DFT results

When CaHf3B8 in P6/mmm is calculated with a learned potential, quasi-harmonic to first order, at constant pressure, without any electrons' part, on a structure that the potential relaxed and DFT didn't, the heat capacity at constant pressure at 300 K by a learned potential is 199 J/(mol K).